Computed values

Within r2SCAN+SOC, LiCu2SbS4 (I-42m) is found to have a volume of the conventional unit cell of 321.4 Å³, a number of atoms in the cell of 16 and a volume per atom of 20.09 Å³. monoclinic In<sub>2</sub>GaSb<sub>3</sub> (C2/c) was studied in DFT-PBEsol, where its conventional cell volume (24 atoms) equals 624.2 Å³. Within DFT-r2SCAN, tetragonal Ga<sub>2</sub>Te<sub>5</sub> (I4/m) is found to have a cell volume of 456.0 Å³ and a number of formula units Z of 2. Within r2SCAN+rVV10, Pt2CuAl (P4/mmm) is found to have a unit-cell volume of 54.51 Å³, a number of formula units Z of 1 and a volume per atom of 13.63 Å³. ScZrTiAl (P4/nmm) was studied in MACE-MPA-0 (machine-learned potential), where its unit cell volume (8 atoms) equals 156.9 Å³. tetragonal Mg<sub>3</sub>AuAg<sub>2</sub> (P4/mmm) was studied in MS-PBEl, where its cell volume V (Z = 1) equals 107.5 Å³. vacancy-ordered double perovskite Rb<sub>2</sub>TeCl<sub>6</sub> (Fm-3m) was studied in DFT-PBEsol, where its volume of the conventional unit cell equals 1061 Å³ and its number of atoms in the cell equals 36. tetragonal InPd<sub>6</sub>Te (P4/mmm) was studied in r2SCAN+SOC, where its volume of the conventional unit cell equals 130.5 Å³ and its number of atoms in the cell equals 8. rhombohedral RhIrSe<sub>3</sub> (R-3) was studied in r2SCAN+rVV10, where its volume of the conventional unit cell (hexagonal axes, Z = 6) equals 565.8 Å³ and its volume per atom equals 18.86 Å³. cubic HfIr<sub>3</sub> (Pm-3m) was studied in vdW-DF-cx, where its conventional cell volume (Z = 1) equals 60.95 Å³. Within PET-OMat-S (machine-learned potential), trigonal AuAgSn<sub>2</sub> (P3m1) is found to have a volume of the unit cell of 288.3 Å³, a number of atoms in the cell of 12 and a volume per atom of 24.02 Å³. tetragonal TiMoCo<sub>2</sub>Ge<sub>2</sub> (P-4m2) was studied in r2SCAN+rVV10, where its conventional cell volume (6 atoms) equals 86.28 Å³ and its volume per atom equals 14.38 Å³. zinc-blende ZnS (F-43m) was studied in Stillinger-Weber (force field), where its unit-cell volume (8 atoms) equals 158.0 Å³. cubic MgTe (F-43m) was studied in PBE+D3(BJ), where its unit cell volume equals 269.9 Å³ and its number of atoms in the cell equals 8. Within r2SCAN+rVV10, monoclinic Ca<sub>4</sub>GeI<sub>4</sub> (C2/m) is found to have a volume of the conventional unit cell (18 atoms) of 625.1 Å³ and a volume per atom of 34.73 Å³. Within r2SCAN+rVV10, orthorhombic CsGaSnTe<sub>4</sub> (I222) is found to have a unit cell volume of 581.6 Å³ and a number of atoms in the cell of 14. MoW2N3 (I4/mmm) was studied in MACE-MPA-0 (machine-learned potential), where its unit cell volume (12 atoms) equals 125.1 Å³. rhombohedral TaMoCo<sub>3</sub>Cu (R3m) was studied in DFT-HSE06, where its cell volume V (hexagonal axes) equals 237.7 Å³ and its number of atoms in the cell equals 18. Within r2SCAN-L, RuAsSe (P21) is found to have a conventional cell volume (12 atoms) of 216.6 Å³. CdI2-type VI<sub>2</sub> was studied in rVV10, where its unit cell volume equals 96.87 Å³ and its number of formula units Z equals 1. Within optPBE-vdW, BaHfNb2O8 (P-3m1) is found to have a conventional cell volume of 220.3 Å³ and a number of formula units Z of 1. AlB2-type YbSi<sub>2</sub> was studied in DFT-r2SCAN, where its unit cell volume equals 54.81 Å³ and its number of atoms in the cell equals 3. Within DFT-PBE, tetragonal Ga<sub>3</sub>As<sub>2</sub>Sb (I-4m2) is found to have a volume of the unit cell (Z = 2) of 311.1 Å³. monoclinic K<sub>2</sub>TeBr<sub>4</sub>I<sub>2</sub> (C2/m) was studied in PET-OMAD-S+D3(BJ) (machine-learned potential), where its unit-cell volume equals 596.1 Å³ and its number of atoms in the cell equals 18.